First-principles data

NaNb4O17P2Tl3 [Ama2] by r²SCAN -> mean Bader effective charge Q_B of Na 0.90 e, mean Bader effective charge Q_B of Tl 0.84 e, mean Bader effective charge Q_B of Nb 2.92 e, mean Bader effective charge Q_B of P 3.87 e, mean Bader effective charge Q_B of O -1.34 e
As3MgRh6Si [P-6m2] by r²SCAN -> mean Bader effective charge Q_B of Mg 1.65 e, mean Bader effective charge Q_B of Rh -0.34 e, mean Bader effective charge Q_B of Si 0.84 e, mean Bader effective charge Q_B of As -0.15 e
Pd2SiZn [Cmcm] by r²SCAN -> mean Bader effective charge Q_B of Pd -0.59 e, mean Bader effective charge Q_B of Zn 0.49 e, mean Bader effective charge Q_B of Si 0.69 e
GdO3V [Pc] by r²SCAN+U -> mean Bader effective charge Q_B of Gd 2.14 e, mean Bader effective charge Q_B of V 1.93 e, mean Bader effective charge Q_B of O -1.36 e
Ga4MgMnSe8 [C2] by r²SCAN+rVV10 -> mean Bader effective charge Q_B of Mg 1.64 e, mean Bader effective charge Q_B of Mn 1.13 e, mean Bader effective charge Q_B of Ga 1.08 e, mean Bader effective charge Q_B of Se -0.88 e
AuFeSc2 [P4/mmm] by r²SCAN -> mean Bader effective charge Q_B of Sc 1.48 e, mean Bader effective charge Q_B of Fe -1.38 e, mean Bader effective charge Q_B of Au -1.58 e
Y4AsSe3 [I4/mmm] by r²SCAN -> mean Bader effective charge Q_B of Y 1.73 e, mean Bader effective charge Q_B of As -2.05 e, mean Bader effective charge Q_B of Se -1.62 e
BiLa3O7 [Cmcm] by r²SCAN -> mean Bader effective charge Q_B of La 2.17 e, mean Bader effective charge Q_B of Bi 2.60 e, mean Bader effective charge Q_B of O -1.30 e
C2H7NO3S [P21/c] by r²SCAN+rVV10 -> mean Bader effective charge Q_B of C 0.07 e, mean Bader effective charge Q_B of H 0.27 e, mean Bader effective charge Q_B of O -1.42 e, mean Bader effective charge Q_B of N -1.14 e, mean Bader effective charge Q_B of S 3.37 e
CaAg2Sn2 [I4/mmm] by r²SCAN -> mean Bader effective charge Q_B of Ca 1.44 e, mean Bader effective charge Q_B of Ag -0.35 e, mean Bader effective charge Q_B of Sn -0.37 e
Er2O4Sr [Pnma] by r²SCAN -> mean Bader effective charge Q_B of Sr 1.57 e, mean Bader effective charge Q_B of Er 2.14 e, mean Bader effective charge Q_B of O -1.46 e
Fr2SiTe3 [C2/m] by r²SCAN+rVV10 -> mean Bader effective charge Q_B of Fr 0.78 e, mean Bader effective charge Q_B of Si 0.95 e, mean Bader effective charge Q_B of Te -0.84 e
Ga2Rh5Y2Zn [P4/mbm] by r²SCAN -> mean Bader effective charge Q_B of Y 1.72 e, mean Bader effective charge Q_B of Rh -0.84 e, mean Bader effective charge Q_B of Zn 0.29 e, mean Bader effective charge Q_B of Ga 0.22 e
GePtTm [Pnma] by r²SCAN -> mean Bader effective charge Q_B of Tm 1.72 e, mean Bader effective charge Q_B of Pt -1.54 e, mean Bader effective charge Q_B of Ge -0.18 e
Cl4GaNa [P212121] by r²SCAN+rVV10 -> mean Bader effective charge Q_B of Na 0.90 e, mean Bader effective charge Q_B of Ga 1.66 e, mean Bader effective charge Q_B of Cl -0.64 e
FeNi9Y2 [Cmmm] by r²SCAN -> mean Bader effective charge Q_B of Y 1.73 e, mean Bader effective charge Q_B of Fe 0.16 e, mean Bader effective charge Q_B of Ni -0.40 e
Mo3V4W [Pmmm] by r²SCAN -> mean Bader effective charge Q_B of V 0.66 e, mean Bader effective charge Q_B of W -0.85 e, mean Bader effective charge Q_B of Mo -0.60 e
Ti2MnNiIr2Ga2 [P-4m2] by r²SCAN -> mean Bader effective charge Q_B of Ti 1.44 e, mean Bader effective charge Q_B of Mn 0.42 e, mean Bader effective charge Q_B of Ni -0.29 e, mean Bader effective charge Q_B of Ir -1.69 e, mean Bader effective charge Q_B of Ga 0.19 e
La3Pd4Si2 [C2/m] by r²SCAN -> mean Bader effective charge Q_B of La 1.51 e, mean Bader effective charge Q_B of Pd -1.06 e, mean Bader effective charge Q_B of Si -0.15 e
HoCr2Si2 [I4/mmm] by r²SCAN -> mean Bader effective charge Q_B of Ho 1.58 e, mean Bader effective charge Q_B of Cr 0.44 e, mean Bader effective charge Q_B of Si -1.23 e
Bi2CuSbSe5 [Cmc21] by r²SCAN+rVV10 -> mean Bader effective charge Q_B of Bi 1.08 e, mean Bader effective charge Q_B of Cu 0.43 e, mean Bader effective charge Q_B of Sb 0.97 e, mean Bader effective charge Q_B of Se -0.71 e
Hf3Mo2Pd [Cmmm] by r²SCAN -> mean Bader effective charge Q_B of Hf 1.22 e, mean Bader effective charge Q_B of Mo -1.08 e, mean Bader effective charge Q_B of Pd -1.52 e
CaCo(AsO4)F [C2/c] by r²SCAN+U -> mean Bader effective charge Q_B of Ca 1.67 e, mean Bader effective charge Q_B of Co 1.50 e, mean Bader effective charge Q_B of As 2.80 e, mean Bader effective charge Q_B of O -1.29 e, mean Bader effective charge Q_B of F -0.80 e
Mg2NOSc6 [Fm-3m] by r²SCAN -> mean Bader effective charge Q_B of Sc 0.67 e, mean Bader effective charge Q_B of Mg -0.12 e, mean Bader effective charge Q_B of O -1.60 e, mean Bader effective charge Q_B of N -2.15 e